Calculated properties

At the r2SCAN level, Ru2Si on Si(001), with segregated La shows an interfacial energy of -0.48 J m-2.
At the r2SCAN level, a Be/BeTe (110) Schottky junction shows an interfacial energy of 2.00 J m-2.